Simulation summary

[r²SCAN] Zr2IrGa2 (P4/mbm): main component V_zz of the EFG tensor at Zr = -5.61 ×10²¹ V/m², quadrupole asymmetry parameter for zirconium = 0.53, magnitude of the Zr quadrupole coupling constant = 23.9 MHz, highest ν_NQR(Zr) = 6.83 MHz, main component V_zz of the EFG tensor at Ga = 2.38 ×10²¹ V/m², quadrupole asymmetry parameter for gallium = 0.08
[r²SCAN+rVV10] InPoI (P2_1/c): main component V_zz of the EFG tensor at In = -5.13 ×10²¹ V/m², quadrupole asymmetry parameter for indium = 0.46, magnitude of the In quadrupole coupling constant = 95.8 MHz, highest ν_NQR(In) = 15.7 MHz, main component V_zz of the EFG tensor at Po = -26.2 ×10²¹ V/m², quadrupole asymmetry parameter for polonium = 0.64
[r²SCAN+rVV10] strontium magnesium tin chloride (SrMgSnCl6) (P4_2nm): main component V_zz of the EFG tensor at Sr = 2.03 ×10²¹ V/m², quadrupole asymmetry parameter for strontium = 0.60, magnitude of the Sr quadrupole coupling constant = 15.0 MHz, highest ν_NQR(Sr) = 2.42 MHz, main component V_zz of the EFG tensor at Mg = -0.29 ×10²¹ V/m², quadrupole asymmetry parameter for magnesium = 0.63
[r²SCAN+rVV10] potassium lanthanum telluride (KLa5Te8) (I-4): main component V_zz of the EFG tensor at K = 0.78 ×10²¹ V/m², quadrupole asymmetry parameter for potassium = 0.00, magnitude of the K quadrupole coupling constant = 1.13 MHz, highest ν_NQR(K) = 0.566 MHz